Q: What does r²SCAN+rVV10 give for Ca5Sb3F (space group I4/mcm)?
A: The phonon contribution to the Helmholtz free energy (T = 50 K) is 28 meV per atom, the phonon contribution to the Helmholtz free energy (T = 100 K) is 23 meV per atom, the phonon contribution to the Helmholtz free energy (T = 200 K) is 1 meV per atom, the phonon contribution to the Helmholtz free energy (T = 298 K) is -31 meV per atom, the phonon contribution to the Helmholtz free energy (T = 600 K) is -174 meV per atom and the phonon contribution to the Helmholtz free energy (T = 1000 K) is -424 meV per atom.

Q: What does r²SCAN+rVV10 give for lanthanum magnesium antimonide (LaMg3Sb3) (space group #148)?
A: The phonon contribution to the Helmholtz free energy (T = 50 K) is 27 meV per atom, the phonon contribution to the Helmholtz free energy (T = 100 K) is 22 meV per atom, the phonon contribution to the Helmholtz free energy (T = 200 K) is 0.0 meV per atom, the phonon contribution to the Helmholtz free energy (T = 298 K) is -34 meV per atom, the phonon contribution to the Helmholtz free energy (T = 600 K) is -179 meV per atom and the phonon contribution to the Helmholtz free energy (T = 1000 K) is -432 meV per atom.

Task: estimate the r²SCAN+rVV10 result for scandium indium telluride (ScInTe3) (space group #36).
Answer: phonon contribution to the Helmholtz free energy (T = 50 K) 20 meV per atom, phonon contribution to the Helmholtz free energy (T = 100 K) 13 meV per atom, phonon contribution to the Helmholtz free energy (T = 200 K) -15 meV per atom, phonon contribution to the Helmholtz free energy (T = 298 K) -55 meV per atom, phonon contribution to the Helmholtz free energy (T = 600 K) -221 meV per atom and phonon contribution to the Helmholtz free energy (T = 1000 K) -502 meV per atom

Task: estimate the r²SCAN result for lanthanum copper oxide (La3CuO6) (space group #10).
Answer: phonon contribution to the Helmholtz free energy (T = 50 K) 54 meV per atom, phonon contribution to the Helmholtz free energy (T = 100 K) 52 meV per atom, phonon contribution to the Helmholtz free energy (T = 200 K) 41 meV per atom, phonon contribution to the Helmholtz free energy (T = 298 K) 21 meV per atom, phonon contribution to the Helmholtz free energy (T = 600 K) -78 meV per atom and phonon contribution to the Helmholtz free energy (T = 1000 K) -267 meV per atom